Computed values

C11H14N2OS (space group P-1)
functional: HSE06 hybrid DFT
computed energy band gap: 4.1 eV

Pm-3m HfRu(111) on I4/mmm TaNi2(110)
functional: r²SCAN+rVV10
ideal work of separation: 4.98 J m⁻²
shortest film–substrate distance: 2.32 Å
Φ(film) − Φ(substrate): -0.759 eV

orthorhombic BO₄ScSr (space group Pnma)
functional: HSE06 hybrid DFT
computed energy band gap: 5.9 eV

triclinic C₁₂H₂₄N₂O₆S₂V (space group P1)
functional: r²SCAN+rVV10
G: 6.5 GPa
E: 17.0 GPa
Poisson ratio: 0.31
density ρ: 1.64 g/cm^3
bulk modulus (K): 12.9 GPa
universal anisotropy factor AU: 2.5

tetragonal AgCu₇ (space group P4/mmm)
functional: r2SCAN meta-GGA
resistivity ρ at 300 K: 2 μΩ-cm

hexagonal AgAlCuMg₃Y₃ (space group P-6)
functional: r2SCAN meta-GGA
ε″ (interband, 3 eV): 6.6
ε″ (interband, 5 eV): 6.2

rhombohedral hafnium(IV) sulfide (HfS₂) (space group R-3m), freestanding sheet, 2-layer
functional: rVV10
cleaving energy: 0.4 J m⁻²

orthorhombic CuKTe (space group Cmcm)
functional: HSE06 hybrid DFT
remark: doubtful: the cell isn't fully relaxed
me*: 0.52 m0

Zn2Sn2As3N (space group C2)
functional: r2SCAN meta-GGA
zz component of the N electric-field-gradient tensor in its principal axis system: -3.03 ×10²¹ V/m²
N quadrupolar asymmetry parameter ηQ: 0.92
magnitude of the N quadrupole coupling constant: 1.50 MHz
highest NQR transition frequency for N: 1.47 MHz

Ir2Sn2Sb (space group P63/mmc), (20-21) surface
functional: r2SCAN meta-GGA
surface energy γ: 1.1 J m⁻²

trigonal Hg₂Se₃Zn (space group P3m1), (11-20) surface, 10.5-Å-thick slab
functional: PBEsol+D3(BJ)
E_vac − E_VBM: 5.4 eV

alpha-MnC₂O₄·2H₂O
functional: r²SCAN+SOC
magnetocrystalline anisotropy K: 0.020 MJ/m³

trigonal Al₆Ga₈Zn (space group P-3)
functional: r2SCAN meta-GGA
maximum ρλ over the transport axes: 14.1 ×10⁻¹⁶ Ω m²

monoclinic ordered In₀.₅Ga₁.₅Se₂Te (space group Cm)
functional: r2SCAN meta-GGA
E_f: -0.6 eV per atom

triclinic Ca₃NiSr (space group P-1)
functional: r²SCAN+rVV10
average volume per atom: 36 Å³/atom

rhombohedral ErI₆Pu (space group R-3)
functional: r²SCAN+rVV10
E_f: -1.4 eV per atom